Calculated properties

| formula | symmetry | method | result |
|---|---|---|---|
| Ni12 Sn1 Ti3 | P4/mmm, tetragonal | DFT (r2SCAN) | electrons per atom (filled shells, Sn 5p) 3.0; band centre from the Fermi level (filled shells, Sn 5p) -4.85 eV |
| H1 In1 O2 | Pnnm, orthorhombic | DFT (r2SCAN) | electrons per atom (filled shells, H 1s) 0.4; band centre from the valence band top (filled shells, H 1s) -5.35 eV |